## wurtzite zinc monoxide, magnesium-sulfur pair (Mg(Zn)–S(O))
HSE06 results
remark: shallow levels aren't counted
q_max (most positive stable charge): 2 e
most negative thermodynamically stable charge state: 0 e

## hexagonal gallium mononitride, sulfur-fluorine pair (S(N)–F(i))
HSE06 results
remark: the host may rearrange around S_N–F_i(+2); shallow levels aren't counted
q_max (most positive stable charge): 2 e

## o-hafnium(IV) oxide (Pca21, no. 29), aluminum-strontium pair (Al(Hf)–Sr(Hf))
HSE06 results
remark: the host may rearrange around Al_Hf–Sr_Hf(+3); shallow levels aren't counted
q_max (most positive stable charge): 3 e